Calculated properties

O$_{3}$Rh$_{2}$(II) by HSE => calculated smallest valence-to-conduction band separation at the same k-point 2.54 eV, calculated band gap with SOC 2.55 eV [experiment: Rh2O3 (I, R-3c): band gap = 1.4 eV; Rh2O3 (III, Pbca): band gap = 1.2 eV]
Ruddlesden–Popper Ba$_{3}$O$_{7}$Sn$_{2}$ by HSE => calculated smallest valence-to-conduction band separation at the same k-point 3.87 eV, calculated band gap with SOC 3.54 eV
PbS (lead sulfide) in I4/mmm, tetragonal by HSE => calculated smallest valence-to-conduction band separation at the same k-point 2.03 eV, calculated band gap with SOC 1.03 eV, calculated lowest direct bandgap including spin-orbit interaction 1.65 eV [experiment: PbS (phase not stated): band gap = 0.41 eV (direct, bulk); PbS (rocksalt, Fm-3m): smallest direct gap = 0.41 eV (300 K, direct)]
Fe$_{3}$N$_{2}$ (iron nitride) in Pbcm, orthorhombic by HSE => calculated smallest valence-to-conduction band separation at the same k-point 0.81 eV
Cl$_{2}$IY in C2/m, monoclinic by HSE => calculated smallest valence-to-conduction band separation at the same k-point 4.58 eV, calculated band gap with SOC 4.16 eV, calculated lowest direct bandgap including spin-orbit interaction 4.34 eV
KGeVS3 in P2_1/m, No. 11 by r²SCAN => calculated smallest valence-to-conduction band separation at the same k-point 0.25 eV
C18H18FNO in P-1 by r2SCAN+rVV10 => calculated smallest valence-to-conduction band separation at the same k-point 3.28 eV
N$_{2}$O$_{7}$Ti in Cmc2$_{1}$, orthorhombic by HSE => calculated smallest valence-to-conduction band separation at the same k-point 3.82 eV